Calculated properties

DFT-r2SCAN gives orthorhombic Y2Ir2Ga (Immm, No. 71) a unit-cell volume (10 atoms) of 201.0 Å³ and a volume per atom of 20.10 Å³.

rVV10 gives monoclinic SrGe2Br6 (C2/m, No. 12) a cell volume V (18 atoms) of 580.4 Å³ and a volume per atom of 32.24 Å³.

DFT-r2SCAN gives triclinic Rb2In2(Te4O10)(TeO3)2 (P-1, No. 2) a volume of the conventional unit cell (26 atoms) of 461.8 Å³.

GFN1-xTB (tight binding) predicts that tetragonal PbBi2Te4 (I-4m2, No. 119) has a cell volume V of 452.8 Å³ and a number of formula units Z of 2.

DFT-PBEsol predicts that trigonal KCdCrBr6 (P312, No. 149) has a unit-cell volume of 288.7 Å³ and a number of formula units Z of 1.

r2SCAN+rVV10 predicts that monoclinic KHg2TlAs2 (P21/m, No. 11) has a unit cell volume (12 atoms) of 306.0 Å³.

DFT-PBEsol predicts that monoclinic Na2HgGeSSe3 (Cm, No. 8) has a cell volume V of 403.0 Å³ and a number of atoms in the cell of 16.

DFT (LDA) predicts that AgZnBiO4 (I-4) (remark: doubtful: it relaxed to a cell whose proportions differ from the given one's by over 8%) has a unit cell volume (14 atoms) of 213.3 Å³.

DFT-r2SCAN predicts that tetragonal CaNiIr (P4122, No. 91) has a cell volume of 196.2 Å³, a number of formula units Z of 4 and a volume per atom of 16.35 Å³.

PET-OMAD-S+D3(BJ) (machine-learned potential) gives rhombohedral CdZn3S2Te2 (R3m, No. 160) a unit cell volume (hexagonal axes) of 572.8 Å³, a number of formula units Z of 3 and a volume per atom of 23.87 Å³.

rev-vdW-DF2 predicts that tetragonal TiNb4Mo3Te (P4/nmm, No. 129) has a unit cell volume of 321.1 Å³, a number of formula units Z of 2 and a volume per atom of 17.84 Å³.

DFT-PBEsol predicts that monoclinic Ra2Na3AgSi2S8 (P2, No. 3) has a unit cell volume (Z = 1) of 386.0 Å³.

DFT-PBE predicts that cubic SnGe (Fm-3m, No. 225) has a unit cell volume of 194.8 Å³ and a number of atoms in the cell of 8.

TPSS gives tetragonal MgLaIrGe2 (I-4m2, No. 119) a unit cell volume of 197.0 Å³ and a number of atoms in the cell of 10.

DFT-PBE predicts that monoclinic In2GaAl3As6 (Cm, No. 8) has a unit cell volume (24 atoms) of 610.1 Å³.

DFT-r2SCAN gives monoclinic NaLiGeO3 (Pc, No. 7) a unit cell volume (Z = 2) of 146.9 Å³.

HSEsol gives triclinic K24Bi7AuCl48 (P-1, No. 2) a volume of the unit cell (80 atoms) of 2411 Å³ and a volume per atom of 30.14 Å³.

DFT-PBEsol gives YNi4GaAl2 (R-3m) a unit cell volume (hexagonal axes, Z = 3) of 338.5 Å³ and a volume per atom of 14.11 Å³.

PET-OMat-S (machine-learned potential) gives orthorhombic Ti2TaVSi4 (Pmmm, No. 47) a volume of the unit cell of 116.8 Å³ and a number of atoms in the cell of 8.

PET-MAD-S 1.6 (machine-learned potential) predicts that rhombohedral BeHg2Zn2S5 (R3m, No. 160) has a unit cell volume (hexagonal axes) of 627.0 Å³, a number of formula units Z of 3 and a volume per atom of 20.90 Å³.

HSE03 gives Cd2SnSSe2 (P3m1) a cell volume V (6 atoms) of 182.8 Å³ and a volume per atom of 30.47 Å³.

DFT-r2SCAN gives cubic Mg4V6N12Te (I-43m, No. 217) a volume of the unit cell (46 atoms) of 712.5 Å³ and a volume per atom of 15.49 Å³.

DFT-PBE gives orthorhombic TaIr3O8 (Cmmm, No. 65) a volume of the unit cell (Z = 2) of 271.8 Å³.

DFT-r2SCAN gives cubic TlLaTeSe (F-43m, No. 216) a cell volume V (64 atoms) of 2246 Å³.